Computed values

Fe2MnAl (I4/mmm) was studied in DFT (r2SCAN), where its magnetic moment equals 0.00 μB/formula unit.

Within optB88-vdW, CrIrPd6 (P4/mmm) (remark: doubtful; another spin order may be lower) is found to have a net moment of 1.96 μB/formula unit.

FeSe (I4/mmm) was studied in r2SCAN+rVV10, where its net moment per formula unit equals 0.00 μB.

Sr11Ru10O33 (P-1) was studied in DFT (r2SCAN), where its total spin moment equals 0.00 μB/formula unit.

Within AM05, Na2LiFeF6 (P-3m1) (remark: another spin order may be lower) is found to have a net magnetic moment per formula unit of 5.0 μB.

Within DFT (r2SCAN), Cs3PSe4 (Pnma) is found to have a net moment of 0.00 μB per formula unit.

Within DFT (r2SCAN), Li4Ag2F11 (P1) is found to have a magnetic moment of 0.00 μB per formula unit.

Within DFT (LDA), MgCr4O8 (F-43m) (remark: another spin order may be lower) is found to have a net moment per formula unit of 10.00 μB.

Within DFT (r2SCAN), δ3-MoN is found to have a magnetic moment of 0.00 μB/formula unit.

Sc2Co3In (P63/mmc) was studied in DFT (PBEsol), where its magnetic moment per formula unit equals 2.03 μB.

MnHf3CN3 (Pm-3m) was studied in DFT (r2SCAN) (remark: the magnetic order is undecided), where its magnetic moment per formula unit equals 4.45 μB.

Ca2MnRh3As4 (P-4m2) was studied in DFT (r2SCAN), where its net moment equals 0.00 μB per formula unit.